Task: estimate the r2SCAN meta-GGA result for antifluorite Li2Te (Fm-3m, No. 225).
Answer: magnetic moment per formula unit 0.00 μB

Task: estimate the GGA-PBEsol result for WRh (Pmma, No. 51).
Answer: magnetic moment per formula unit 0.00 μB